{"formula": "C14H17NO6S", "sg": "P-1", "xc": "r2SCAN+rVV10", "cell volume V (78 atoms) [Å³]": 729.3}
{"formula": "Ni6Cu4AlGa", "sg": "C2/m", "xc": "SevenNet-l3i5 (machine-learned potential)", "conventional cell volume [Å³]": 273.2, "number of formula units Z": 2}
{"formula": "Zr4PdGa", "sg": "I422", "xc": "DFT-r2SCAN", "unit cell volume (12 atoms) [Å³]": 242.6}
{"formula": "BGaAl3As5", "sg": "Imm2", "xc": "r2SCAN+rVV10", "conventional cell volume (Z = 2) [Å³]": 416.0}
{"formula": "Ag2CdGeSe2S2", "sg": "C2", "xc": "r2SCAN+rVV10", "conventional cell volume (Z = 2) [Å³]": 386.1}
{"formula": "Nb", "xc": "GFN1-xTB (tight binding)", "unit cell volume [Å³]": 38.15, "number of atoms in the cell": 2}
{"formula": "AlGa3P4", "sg": "P-43m", "xc": "PET-OMAD-S (machine-learned potential)", "volume of the unit cell [Å³]": 161.6, "number of atoms in the cell": 8}
{"formula": "NbCoSi", "sg": "F-43m", "xc": "DFT-r2SCAN", "conventional cell volume (Z = 4) [Å³]": 175.2}
{"formula": "ScTi3N4", "sg": "Pm-3m", "xc": "DFT-PBE", "unit cell volume [Å³]": 79.89, "number of atoms in the cell": 8}
{"formula": "KLaTiNbO6", "sg": "F-43m", "xc": "PET-MAD-S 1.6 (machine-learned potential)", "unit cell volume (Z = 4) [Å³]": 498.6}
{"formula": "Cd3Zn2STe4", "sg": "Cm", "xc": "DFT-HSE06", "cell volume [Å³]": 610.8, "number of atoms in the cell": 20}
{"formula": "Nb2WMoSe8", "sg": "Imm2", "xc": "r2SCAN+rVV10", "conventional cell volume [Å³]": 516.2, "number of atoms in the cell": 24}
{"formula": "NaGe3P3", "sg": "Pmc21", "xc": "r2SCAN+D3", "conventional cell volume (Z = 2) [Å³]": 309.1, "volume per atom [Å³]": 22.08}
{"formula": "Ag3PS4", "sg": "P-43m", "xc": "PET-OMAD-S (machine-learned potential)", "unit cell volume (Z = 1) [Å³]": 167.1}
{"formula": "Mn4CuTe8", "sg": "F-43m", "xc": "DFT-r2SCAN", "cell volume [Å³]": 1390, "number of formula units Z": 4}
{"formula": "chalcopyrite CuInTe2", "xc": "DFT-PBE", "conventional cell volume (16 atoms) [Å³]": 500.4, "volume per atom [Å³]": 31.28}
{"formula": "Cd2MnO3", "sg": "P63mc", "xc": "DFT-HSE06", "remark": "not the ground state", "conventional cell volume (12 atoms) [Å³]": 184.4, "volume per atom [Å³]": 15.37}
{"formula": "InSe2", "sg": "P1", "xc": "DFT-PBEsol", "remark": "doubtful: this method may have relaxed the cell to another structure than the given one", "cell volume V [Å³]": 161.5, "number of formula units Z": 2}
{"formula": "YAu2Al", "sg": "Fm-3m", "xc": "DFT-PBEsol", "cell volume (16 atoms) [Å³]": 306.4}
{"formula": "GaAl3N4", "sg": "Pmm2", "xc": "MACE-MPA-0 (machine-learned potential)", "volume of the conventional unit cell [Å³]": 82.13, "number of atoms in the cell": 8}
{"formula": "Lu2ZrSb2", "sg": "P4/nmm", "xc": "r2SCAN+rVV10", "cell volume V [Å³]": 513.2, "number of atoms in the cell": 20}
{"formula": "Li2PbGeS4", "sg": "I-42m", "xc": "DFT-PBEsol", "volume of the unit cell [Å³]": 324.1, "number of formula units Z": 2, "volume per atom [Å³]": 20.26}
{"formula": "Sc2Ge2Se7", "sg": "C2/m", "xc": "vdW-DF", "cell volume [Å³]": 663.8, "number of formula units Z": 2}
{"formula": "Pt2NiCu9", "sg": "P4/mmm", "xc": "EAM (force field)", "cell volume V [Å³]": 140.3, "number of atoms in the cell": 12}
{"formula": "K3Cu3P2", "sg": "R-3m", "xc": "MACE-MPA-0 (machine-learned potential)", "cell volume (hexagonal axes, 24 atoms) [Å³]": 572.3}
{"formula": "LaNi4Al", "sg": "P-6m2", "xc": "DFT-r2SCAN", "unit cell volume (Z = 1) [Å³]": 88.38}
{"formula": "TiCu", "sg": "Pmma", "xc": "DFT-PBE", "volume of the unit cell [Å³]": 58.04, "number of formula units Z": 2}
{"formula": "NaRbKSb", "sg": "F-43m", "xc": "DFT-r2SCAN", "unit-cell volume [Å³]": 616.9, "number of formula units Z": 4}
{"formula": "Cd2VTcO6", "sg": "P21/c", "xc": "r2SCAN+U", "conventional cell volume [Å³]": 221.2, "number of formula units Z": 2}
{"formula": "Co3SnGe2", "sg": "Pnma", "xc": "DFT-r2SCAN", "cell volume V [Å³]": 343.4, "number of formula units Z": 4}
{"formula": "CsLiTiF6", "sg": "P312", "xc": "DFT-r2SCAN", "unit cell volume (9 atoms) [Å³]": 153.8}
{"formula": "W3ReMn8", "sg": "P3m1", "xc": "OFR2", "unit cell volume [Å³]": 143.0, "number of atoms in the cell": 12}